DFT results

Compound, Symmetry, System, Functional, Result
Fe4Pt3Ni2, C2/m, on the lattice of Fe4Pt3Pd2, DFT (r2SCAN), calculated band gap 0.00 eV
cubic Al1 Zn7, Fm-3m, -, DFT-PBEsol, Poisson's ratio (Voigt–Reuss–Hill average) 0.344; polycrystalline longitudinal sound velocity 4.285 km s⁻¹; isotropic aggregate VS 2.092 km s⁻¹; θD from elastic constants 287.2 K
cubic Mg1 Ni1 Pt1 Ti1, F-43m, -, DFT (r2SCAN), N(EF) 0.30 per eV per atom
cubic Al1 B14 Ni20, Fm-3m, -, DFT (r2SCAN), average QTAIM atomic volume of Ni 9.6 Å^3; average QTAIM atomic volume of Al 4.5 Å^3; average QTAIM atomic volume of B 7.0 Å^3